Simulation summary

[HSE06 hybrid DFT] Lu2ScInGaN5 (Imm2): mean distance from Lu to its 6 nearest neighbours = 2.325 Å